1. MnNa2O2 in C2/c, monoclinic: r2SCAN+U elastic constant C11 118 GPa, elastic constant C12 47.9 GPa, elastic constant C13 35.8 GPa, elastic constant C22 80.4 GPa, elastic constant C23 46.5 GPa, elastic constant C33 135 GPa
2. SnAg3Mg4 in R-3m, rhombohedral: r2SCAN elastic constant C11 108 GPa, elastic constant C12 49.7 GPa, elastic constant C13 35.8 GPa, elastic constant C33 100 GPa, elastic constant C44 19.3 GPa, elastic constant C14 -18.6 GPa
3. TiTe3 in P21/m: r2SCAN+rVV10 elastic constant C11 103 GPa, elastic constant C12 16.7 GPa, elastic constant C13 10.8 GPa, elastic constant C22 82.8 GPa, elastic constant C23 17.8 GPa, elastic constant C33 49.8 GPa
4. MgSc3C4 in Immm, orthorhombic: r2SCAN elastic constant C44 110 GPa, elastic constant C55 102 GPa, elastic constant C66 117 GPa
5. SnMn2S4 in Cmmm, orthorhombic: r2SCAN elastic constant C11 89.6 GPa, elastic constant C12 36.6 GPa, elastic constant C13 29.6 GPa, elastic constant C22 103 GPa, elastic constant C23 38.8 GPa, elastic constant C33 138 GPa
6. ScBa3P3 in P21/c, monoclinic: r2SCAN+rVV10 elastic constant C46 2.6 GPa
7. C6H4ClCu2N5 in Cc: r2SCAN+rVV10 elastic constant C46 3.3 GPa
8. InZnRhTi in F-43m, cubic: r2SCAN elastic constant C11 152 GPa, elastic constant C12 149 GPa, elastic constant C44 57.6 GPa
9. Cs2Hg3I8·H2O in Cm, monoclinic: r2SCAN+rVV10 elastic constant C46 -2.1 GPa
10. Sn2Ge2O7 in P-1, triclinic: r2SCAN elastic constant C11 187 GPa, elastic constant C12 38.2 GPa, elastic constant C13 47.8 GPa, elastic constant C22 166 GPa, elastic constant C23 46.1 GPa, elastic constant C33 146 GPa
11. LiGaO2 in Pna21: r2SCAN elastic constant C44 53.0 GPa, elastic constant C55 44.6 GPa, elastic constant C66 53.9 GPa
12. Cu2Si in C2/c, monoclinic: r2SCAN elastic constant C11 293 GPa, elastic constant C12 114 GPa, elastic constant C13 109 GPa, elastic constant C22 271 GPa, elastic constant C23 111 GPa, elastic constant C33 137 GPa
13. barium tantalum oxynitride in P4/mmm, tetragonal: r2SCAN elastic constant C11 380 GPa, elastic constant C12 110 GPa, elastic constant C13 104 GPa, elastic constant C33 447 GPa, elastic constant C44 132 GPa, elastic constant C66 128 GPa
14. silver arsenate in C2/c, monoclinic: r2SCAN elastic constant C46 5.8 GPa
15. Al2MgBaSi in Imm2, orthorhombic: r2SCAN elastic constant C44 52.7 GPa, elastic constant C55 40.2 GPa, elastic constant C66 42.3 GPa
16. Ca3Fe2TiO8 in P21: r2SCAN+U elastic constant C44 75.8 GPa, elastic constant C55 77.5 GPa, elastic constant C66 61.6 GPa, elastic constant C15 0.3 GPa, elastic constant C25 -2.5 GPa, elastic constant C35 -0.6 GPa
17. Pd6FeV in P4/mmm, tetragonal: r2SCAN elastic constant C11 251 GPa, elastic constant C12 157 GPa, elastic constant C13 155 GPa, elastic constant C33 243 GPa, elastic constant C44 110 GPa, elastic constant C66 112 GPa
18. Ba3Sr2Ca4 in C2/m: r2SCAN elastic constant C44 6.9 GPa, elastic constant C55 5.2 GPa, elastic constant C66 7.4 GPa, elastic constant C15 -2.8 GPa, elastic constant C25 2.7 GPa, elastic constant C35 1.6 GPa
19. tetragonal FeZr2: r2SCAN elastic constant C11 123 GPa, elastic constant C12 102 GPa, elastic constant C13 82.2 GPa, elastic constant C33 133 GPa, elastic constant C44 17.9 GPa, elastic constant C66 23.1 GPa
20. IrPCl2 in P3m1: r2SCAN+rVV10 elastic constant C11 138 GPa, elastic constant C12 46.2 GPa, elastic constant C13 15.2 GPa, elastic constant C33 45.9 GPa, elastic constant C44 7.4 GPa, elastic constant C14 -3.5 GPa
21. Al3CuRh4 in R-3m, rhombohedral: r2SCAN elastic constant C11 368 GPa, elastic constant C12 147 GPa, elastic constant C13 131 GPa, elastic constant C33 377 GPa, elastic constant C44 99.8 GPa, elastic constant C14 -21.2 GPa
22. SrCaSn(PO4)2 in P21/m: r2SCAN elastic constant C11 130 GPa, elastic constant C12 31.9 GPa, elastic constant C13 17.1 GPa, elastic constant C22 118 GPa, elastic constant C23 13.9 GPa, elastic constant C33 51.0 GPa
23. GaIr2CaSi in P4/nmm, tetragonal: r2SCAN elastic constant C11 234 GPa, elastic constant C12 108 GPa, elastic constant C13 124 GPa, elastic constant C33 229 GPa, elastic constant C44 51.6 GPa, elastic constant C66 81.7 GPa
24. AuCuF5 in P-1, triclinic: r2SCAN elastic constant C11 166 GPa, elastic constant C12 23.8 GPa, elastic constant C13 28.4 GPa, elastic constant C22 37.8 GPa, elastic constant C23 33.3 GPa, elastic constant C33 73.0 GPa
25. ferroelectric lithium tantalate: r2SCAN elastic constant C11 241 GPa, elastic constant C12 53.7 GPa, elastic constant C13 85.1 GPa, elastic constant C33 285 GPa, elastic constant C44 95.5 GPa, elastic constant C14 -7.4 GPa [measured: C11 233 GPa (298 K), C12 47 GPa (single crystal, 298 K, constant field), C13 80 GPa (trigonal, single crystal, 293 K, ultrasonic), C33 271 GPa (single crystal, 298 K, constant field), C44 96 GPa (single crystal, 298 K, constant electric field)]
26. Sn2Nb3HfC2 in P3m1, trigonal: r2SCAN elastic constant C11 242 GPa, elastic constant C12 113 GPa, elastic constant C13 130 GPa, elastic constant C33 269 GPa, elastic constant C44 105 GPa, elastic constant C14 -2.7 GPa
27. Ag3Ni3PtO8 in C2/m: r2SCAN+U elastic constant C46 0.5 GPa
28. Ir2BaAs2 in I4/mmm, tetragonal: r2SCAN elastic constant C11 200 GPa, elastic constant C12 83.7 GPa, elastic constant C13 57.3 GPa, elastic constant C33 112 GPa, elastic constant C44 30.0 GPa, elastic constant C66 91.5 GPa
29. GaCu2Sc8 in C2/m, monoclinic: r2SCAN elastic constant C46 1.0 GPa
30. Be3(PO4)2·2H2O in C2/c: r2SCAN elastic constant C44 36.9 GPa, elastic constant C55 63.9 GPa, elastic constant C66 21.6 GPa, elastic constant C15 47.9 GPa, elastic constant C25 7.4 GPa, elastic constant C35 25.3 GPa
31. In5Sr in P6/mmm, hexagonal: r2SCAN elastic constant C11 61.1 GPa, elastic constant C12 43.3 GPa, elastic constant C13 21.5 GPa, elastic constant C33 49.5 GPa, elastic constant C44 17.1 GPa
32. Rb2MoO2S2 in C2/c: r2SCAN+rVV10 elastic constant C11 30.0 GPa, elastic constant C12 16.2 GPa, elastic constant C13 8.0 GPa, elastic constant C22 45.6 GPa, elastic constant C23 16.0 GPa, elastic constant C33 42.4 GPa